First-principles data

r²SCAN+U shifted to the HSE06 gap gives Bi1 Mo1 Na1 O8 Re1 (space group I$\bar{4}$) an index of refraction at 589 nm for light polarized perpendicular to the c-axis of 1.78 and a refractive index n<sub>c</sub> at 589 nm of 2.36. r²SCAN shifted to the HSE06 gap gives EuZr(BO3)2 (space group R-3) an index of refraction at 589 nm for light polarized perpendicular to the c-axis of 1.96 and a refractive index n<sub>c</sub> at 589 nm of 1.98.